DFT results

Within PBEsol, Ta8Mo (space group I4/mmm) is found to have a conventional cell volume of 312.3 Å³, a number of atoms in the cell of 18 and a volume per atom of 17.35 Å³.
Fe7Tc(AsO4)8 (space group Pm) was studied in r2SCAN+U, where its unit-cell volume equals 600.0 Å³ and its number of atoms in the cell equals 48.
Within PET-MAD-S 1.6 (machine-learned potential), Y2Zn3 (space group Cmcm) is found to have a cell volume V of 425.9 Å³ and a number of atoms in the cell of 20.
Within PBEsol+U, tetragonal rutile tin(IV) oxide is found to have a unit cell volume (6 atoms) of 73.22 Å³ and a volume per atom of 12.20 Å³.
SrBiO2I (space group Cmcm) was studied in PBEsol, where its unit-cell volume (Z = 4) equals 450.8 Å³ and its volume per atom equals 22.54 Å³.
AgAuSrSnCl6 (space group R3) was studied in PBEsol, where its unit cell volume (hexagonal axes, 30 atoms) equals 839.3 Å³ and its volume per atom equals 27.98 Å³.
Within r2SCAN, OsGe2 (space group C2/m) is found to have a volume of the conventional unit cell of 188.4 Å³ and a number of formula units Z of 4.
SrAlO3 (space group Pm-3m) was studied in PBEsol, where its unit-cell volume (5 atoms) equals 54.36 Å³ and its volume per atom equals 10.87 Å³.
Within PBE+U, KCoMo2O8 (space group C2/m) is found to have a unit cell volume of 413.5 Å³, a number of formula units Z of 2 and a volume per atom of 17.23 Å³.
Within r2SCAN, Ti3Rh2Pt2 (space group C2/m) is found to have a unit cell volume (14 atoms) of 210.7 Å³.
Fe3Ni8 (space group C2/m) was studied in PBEsol, where its unit cell volume equals 233.5 Å³ and its number of formula units Z equals 2.
Within r2SCAN+SOC, Lu6Al2N (space group Fm-3m) is found to have a volume of the conventional unit cell of 793.7 Å³ and a number of formula units Z of 4.
Within MS2, β1-NiZn is found to have a cell volume V of 22.80 Å³ and a number of formula units Z of 1.
Within r2SCAN+U, Cu5Co3GaAlO10 (space group R3m) is found to have a conventional cell volume (hexagonal axes) of 604.8 Å³ and a number of formula units Z of 3.
Within r2SCAN, Hf6PdSb2 (space group P-62m) is found to have a unit cell volume of 190.0 Å³ and a number of atoms in the cell of 9.
CaW2Al4 (space group I4/mmm) was studied in r2SCAN, where its cell volume V equals 241.8 Å³ and its number of formula units Z equals 2.